First-principles data

formula  symmetry  functional  result
WMo intermetallic  No. 2  DFT-r2SCAN  44 component of the elastic stiffness tensor in Voigt notation 163 GPa; 55 component of the elastic stiffness tensor in Voigt notation 135 GPa; 66 component of the elastic stiffness tensor in Voigt notation 146 GPa; 14 component of the elastic stiffness tensor in Voigt notation 1.0 GPa; 15 component of the elastic stiffness tensor in Voigt notation 0.0 GPa; 16 component of the elastic stiffness tensor in Voigt notation 26.5 GPa
sodium tetrachloropalladate (Na₂PdCl₄)  No. 130  DFT-r2SCAN  11 component of the elastic stiffness tensor in Voigt notation 29.9 GPa; 12 component of the elastic stiffness tensor in Voigt notation 16.5 GPa; 13 component of the elastic stiffness tensor in Voigt notation 12.8 GPa; 33 component of the elastic stiffness tensor in Voigt notation 30.1 GPa; 44 component of the elastic stiffness tensor in Voigt notation 7.0 GPa; 66 component of the elastic stiffness tensor in Voigt notation 16.3 GPa
KNa₂BO₃  No. 59  DFT-r2SCAN  44 component of the elastic stiffness tensor in Voigt notation 13.4 GPa; 55 component of the elastic stiffness tensor in Voigt notation 15.3 GPa; 66 component of the elastic stiffness tensor in Voigt notation 7.6 GPa
manganese iron cyclotetraphosphate (MnFeP₄O₁₂)  No. 15  r2SCAN+U  46 component of the elastic stiffness tensor in Voigt notation -8.4 GPa
Ba₂V₄Te₃O₁₈  No. 15  DFT-r2SCAN  44 component of the elastic stiffness tensor in Voigt notation 16.7 GPa; 55 component of the elastic stiffness tensor in Voigt notation 38.7 GPa; 66 component of the elastic stiffness tensor in Voigt notation 17.1 GPa; 15 component of the elastic stiffness tensor in Voigt notation 3.4 GPa; 25 component of the elastic stiffness tensor in Voigt notation -2.0 GPa; 35 component of the elastic stiffness tensor in Voigt notation 14.3 GPa
MgNbRu₂ intermetallic  No. 123  DFT-r2SCAN  11 component of the elastic stiffness tensor in Voigt notation 356 GPa; 12 component of the elastic stiffness tensor in Voigt notation 123 GPa; 13 component of the elastic stiffness tensor in Voigt notation 101 GPa; 33 component of the elastic stiffness tensor in Voigt notation 249 GPa; 44 component of the elastic stiffness tensor in Voigt notation 67.3 GPa; 66 component of the elastic stiffness tensor in Voigt notation 100 GPa
Sr₄Ca₃ intermetallic  No. 71  DFT-r2SCAN  44 component of the elastic stiffness tensor in Voigt notation 16.6 GPa; 55 component of the elastic stiffness tensor in Voigt notation 15.6 GPa; 66 component of the elastic stiffness tensor in Voigt notation 16.2 GPa
C₁₂H₂₀O₄  No. 4  r2SCAN+rVV10  46 component of the elastic stiffness tensor in Voigt notation -2.5 GPa
Rb2CO3  P21/c  DFT-r2SCAN  44 component of the elastic stiffness tensor in Voigt notation 11.5 GPa; 55 component of the elastic stiffness tensor in Voigt notation 13.0 GPa; 66 component of the elastic stiffness tensor in Voigt notation 19.6 GPa; 15 component of the elastic stiffness tensor in Voigt notation -12.6 GPa; 25 component of the elastic stiffness tensor in Voigt notation -4.3 GPa; 35 component of the elastic stiffness tensor in Voigt notation -4.7 GPa
TiRh₃ intermetallic  No. 221  DFT-r2SCAN  11 component of the elastic stiffness tensor in Voigt notation 380 GPa; 12 component of the elastic stiffness tensor in Voigt notation 189 GPa; 44 component of the elastic stiffness tensor in Voigt notation 180 GPa
kesterite AgCuZnSnSe₄  -  r2SCAN+rVV10  16 component of the elastic stiffness tensor in Voigt notation 0.9 GPa
RbTaSiS₅  No. 2  r2SCAN+rVV10  24 component of the elastic stiffness tensor in Voigt notation -6.9 GPa; 25 component of the elastic stiffness tensor in Voigt notation 0.8 GPa; 26 component of the elastic stiffness tensor in Voigt notation -1.8 GPa; 34 component of the elastic stiffness tensor in Voigt notation -20.6 GPa; 35 component of the elastic stiffness tensor in Voigt notation 0.5 GPa; 36 component of the elastic stiffness tensor in Voigt notation -1.0 GPa
Li₄Si₂H  No. 65  DFT-r2SCAN  11 component of the elastic stiffness tensor in Voigt notation 149 GPa; 12 component of the elastic stiffness tensor in Voigt notation 23.1 GPa; 13 component of the elastic stiffness tensor in Voigt notation 5.6 GPa; 22 component of the elastic stiffness tensor in Voigt notation 84.6 GPa; 23 component of the elastic stiffness tensor in Voigt notation 7.0 GPa; 33 component of the elastic stiffness tensor in Voigt notation 94.3 GPa
Mg₃InAl intermetallic  No. 62  DFT-r2SCAN  44 component of the elastic stiffness tensor in Voigt notation 25.6 GPa; 55 component of the elastic stiffness tensor in Voigt notation 29.9 GPa; 66 component of the elastic stiffness tensor in Voigt notation 27.8 GPa
TiTaRh₂ intermetallic  No. 123  DFT-r2SCAN  11 component of the elastic stiffness tensor in Voigt notation 393 GPa; 12 component of the elastic stiffness tensor in Voigt notation 122 GPa; 13 component of the elastic stiffness tensor in Voigt notation 179 GPa; 33 component of the elastic stiffness tensor in Voigt notation 364 GPa; 44 component of the elastic stiffness tensor in Voigt notation 92.3 GPa; 66 component of the elastic stiffness tensor in Voigt notation 53.4 GPa
Y₆TeO₁₂  No. 148  DFT-r2SCAN  15 component of the elastic stiffness tensor in Voigt notation 3.1 GPa